tetragonal BaLa2Mg3 (No. 123) (-4.5% axial strain in the [110] direction) was studied in HISS, where its computed band gap equals 0.00 eV.

Within r2SCAN+rVV10, HgSb2Se4 (C2/m) is found to have a nearest neighbours (Hg–Se) of 2.48 Å and a nearest neighbours (Sb–Se) of 2.61 Å.